Simulation summary

| compound | symmetry | experiment | functional | remark | result |
|---|---|---|---|---|---|
| Cu4 Na1 S4 | P-3m1 | - | r²SCAN+rVV10 | the magnetic order is undecided | magnetization M 0.00 μB per atom |
| rock salt BaS | - | smallest direct gap = 3.94 eV (NaCl type, single crystal, 2 K, direct gap at X point) | HSE06 | - | computed smallest direct gap 3.269 eV |
| N1 O3 Tl1 | P3₁ | N1 O3 Tl1 (Pnma): density = 5.6 g/cm³ | r2SCAN | - | volumetric mass density 5.86 g/cm3; cohesive energy of the solid 3.67 eV per atom |
| Co1 Cr1 Li2 O4 | Imma | - | r²SCANh | - | magnetization M 0.00 μB per atom |
| As4 Be4 Ca1 Sr1 | P-3m1 | - | r²SCAN+rVV10 | - | magnetization M 0.00 μB per atom |
| Al3 Li2 Re1 | P-3m1 | - | a learned potential, which relaxed it where DFT didn't | - | V (MLIP-relaxed) 14.27 Å³ per atom; E_form (relaxed and evaluated with an ML potential) -0.164 eV per atom; energy above hull (E_hull) from relaxation with only a machine learning interatomic potential 97 meV atom⁻¹ |
| Al2 In1 N3 | I-4m2 | - | PBEsol | without LO-TO splitting | highest optical phonon frequency at Γ 714 cm-1 |
| Ba3 P14 | P-4m2 | - | r²SCAN+rVV10 | - | volumetric mass density 3.13 g/cm3; cohesive energy of the solid 3.89 eV per atom |